| Compound | Symmetry | Case | Theory | Remark | Result |
|---|---|---|---|---|---|
| Ta4NiC4 | I4/m | - | PBEsol | - | ΔHf -0.4 eV/atom |
| Al4 Ni5 Zr1 | P4/mmm, #123 | - | r²SCAN | - | Zr 4d PDOS at EF (states/eV/Zr atom) 1.16; Ni 3d PDOS at EF (states/eV/Ni atom) 0.57; Al 3p PDOS at EF (states/eV/Al atom) 0.26 |
| hexagonal Ti2AlN(10-10) contact to tetragonal YPO4(100) | - | - | r2SCAN+rVV10 with HSE06 band edges | this method failed a lab check: a barrier's change between two metals on one substrate | n-type SBH 2.79 eV; p-type SBH 5.08 eV |
| CsMgAs | P4/nmm | - | r2SCAN + spin-orbit coupling | - | r2SCAN band gap with spin-orbit coupling 1.41 eV |
| tellurium(IV) oxide | Pnma, #62 | - | r2SCAN+rVV10 | elastically unstable | stiffness matrix element C11 149 GPa; stiffness matrix element C12 20.8 GPa; stiffness matrix element C13 22.8 GPa; stiffness matrix element C22 184 GPa; stiffness matrix element C23 -9.0 GPa; stiffness matrix element C33 50.3 GPa |
| Ba2CoCuN | P4/mmm | - | BEEF-vdW | - | N(E) within ~0.2 eV of EF 0.503 states/eV per atom; Hill shear modulus 28.00 GPa; E_Hill 71.56 GPa; elastic stiffness constant C11 94.50 GPa; elastic stiffness constant C12 22.33 GPa; elastic stiffness constant C13 17.51 GPa |
| H4B2O4 | P21/c | - | rev-vdW-DF2 | - | computed band gap Eg 4.6 eV |
| Co2 Mo1 Rh3 Ru1 Ta1 | Pm, #6 | - | HISS+SOC | - | N(E) within ~0.4 eV of EF 0.396 states/eV per atom |
| Cr4 In1 Ni1 S8 | F-43m, #216 | - | r²SCAN | - | electron DOS effective mass 2.1 m_e; effective density of states in the conduction band at 300 K 7.8e+19 cm^-3; spacing of the two lowest conduction bands in the spin channel of the CBM 0.04 eV; effective hole mass 4.7 m_e; valence-band density-of-states effective mass 7.3 m_e; effective density of states in the valence band at 300 K 5e+20 cm^-3 |
| In2OTe2 | I41md | - | r²SCAN | - | mean atomic volume 40 A^3/atom |
| Ce3Nd4PmN8 | R-3m | - | r²SCAN | - | Ce 5d PDOS at EF (states/eV/Ce atom) 0.20; Ce 4f PDOS at EF (states/eV/Ce atom) 1.82; Nd 5d PDOS at EF (states/eV/Nd atom) 0.30; Pm 5d PDOS at EF (states/eV/Pm atom) 0.18; N 2p PDOS at EF (states/eV/N atom) 0.043 |
| Be1 Ce1 H5 | Imm2, #44 | - | r²SCAN | - | net magnetic moment μ 0.1 μB per atom |
| ZnGa4As4S | R3m | - | a fit to the RPA's screening (on r2SCAN's bands) | - | screening parameter 1.21 Å⁻¹ |
| Ca1 O8 V4 | C2/m, #12 | - | r2SCAN+U | - | G-modulus 45 GPa; Young modulus 116 GPa |
| B4 Ca1 S7 | Pmn21, #31 | boron-on-sulfur antisite defect (B_S), at (0.24, 0.84, 0.51) on the 4b Wyckoff position | r2SCAN with HSE06 band edges | further charges may be stable | emission FWHM at 300 K for electron capture in charge state +1 0.66 eV |
| In5 Sn7 | Pmm2, #25 | - | r²SCAN | - | mean atomic volume 27 A^3/atom |
| Fe2 Si1 Ti1 | Fm-3m, #225 | - | r²SCAN | - | conduction-band effective mass 1.90 m_e |
| Cu1 Pd1 Sr2 | R3m, #160 | - | r2SCAN+D3(BJ) | - | mean atomic volume 31 A^3/atom |
| PdSeO3 | C2/m | interstitial H | r2SCAN+rVV10 with HSE06 band edges | further charges may be stable | number of singly occupied orbitals in the +1 charge state 0.00; number of singly occupied orbitals in the 0 charge state 1 |
| Al8 Fe4 Sr1 | I4/mmm, #139 | - | r²SCAN | - | G-modulus 76.5 GPa; Young modulus 181 GPa; Poisson ratio 0.19; volumetric mass density 4.38 g cm⁻³; bulk modulus (K) 96.2 GPa; elastic anisotropy index Aᵁ 0.37 |
| Nb5Si3N | P63/mcm | (11-21) surface | r²SCAN | - | surface energy per unit area 2.3 J/m^2 |
| Co2 La1 O5 Ra1 | C2/m, #12 | - | r2SCAN+U shifted to the HSE06 gap | - | zero-frequency electronic refractive index 2.22; electronic dielectric constant 4.91; real refractive index (589 nm) 2.36; long-wavelength birefringence 0.156; birefringence at a wavelength of 589 nm 0.237; direct absorption onset at α = 1 μm⁻¹ 2.76 eV |
| Fe5 Ni1 O8 | R-3m, #166 | (01-12)-oriented surface, terminated by half a plane of Fe, with NiFeO4 beneath | r²SCAN | - | electron work function 4.3 eV |
| Mo1 Nb1 W1 | C2/m, #12 | 4 GPa | r²SCAN | - | longest Mo bond length in the first coordination shell 2.772 Å; relative volume variation -1.508 % |
| quasi-skutterudite Sr3Rh4Sn13 | Pm-3n, #223 | - | r²SCAN | - | interband ε2 at 3 eV 18; interband ε2 at 5 eV 7.0 |
| As1 Ga1 In1 P1 | P3m1, #156 | - | LDA | - | ΔHf -0.3 eV/atom |
| Al4 C3 O1 Ti8 | P63/mmc, #194 | - | r²SCAN | - | net magnetic moment μ 0.0 μB per atom |
| Cl6 Cs2 Ni1 | Fm-3m, #225 | - | r2SCAN+U+rVV10 | - | Cs 5p electron count per atom (filled states) 6.0; occupied Cs 5p band centre relative to the VBM -5.68 eV; Ni 3d electron count per atom (filled states) 8.3; occupied Ni 3d band centre relative to the VBM -3.53 eV; Cl 3p electron count per atom (filled states) 5.5; occupied Cl 3p band centre relative to the VBM -1.47 eV |
| Bi1 I6 K2 Rb1 | R3, #146 | - | r2SCAN+rVV10 | - | mean atomic volume 48 A^3/atom |
| Ba8 In8 O19 | Cm, #8 | p-type carriers | r2SCAN + spin-orbit coupling | The holes are so heavy that they may hop rather than move in bands, which the calculation assumes | maximum PF/τ at 300 K 3.5 ×10¹⁰ W/(m K² s); maximum PF/τ at 600 K 5.5 ×10¹⁰ W/(m K² s); maximum PF/τ at 900 K 10 ×10¹⁰ W/(m K² s) |
| LiAgF5 | I-4 | - | r²SCAN | - | stiffness matrix element C11 39.6 GPa; stiffness matrix element C12 18.9 GPa; stiffness matrix element C13 13.8 GPa; stiffness matrix element C33 174 GPa; stiffness matrix element C44 11.1 GPa; stiffness matrix element C66 8.0 GPa |
| Cu1 Ga1 I4 | I-4, #82 | - | r2SCAN+rVV10 | - | stiffness matrix element C11 21.6 GPa; stiffness matrix element C12 6.1 GPa; stiffness matrix element C13 13.8 GPa; stiffness matrix element C33 27.7 GPa; stiffness matrix element C44 15.8 GPa; stiffness matrix element C66 9.9 GPa |